Simulation summary

When Na2Tl2IrO6 (sodium thallium iridium oxide) (C2/m) is calculated with DFT-r2SCAN, the magnetic transition temperature from mean-field theory (MFT) is 447 K and the θCW is 447 K.